Calculated properties

Compound	Symmetry	Theory	Lowest optical phonon at the zone centre (negative if imaginary) [cm⁻¹]
α-Zr	P6$_{3}$/mmc	optB86b-vdW	71.92
rhombohedral ordered Sc$_{0.5}$In$_{0.5}$N	R$\bar{3}$m	PBEsol	133.2